Simulation summary

According to r2SCAN+rVV10, glassy Y₀.₃₆Zr₀.₃₅La₀.₂₉O₁.₆₈ (remark: a learned potential made the glass; this method failed its lab check; its conductivities tend to be low) has an AF thermal conductivity at 600 K of 0.963 W/(m·K).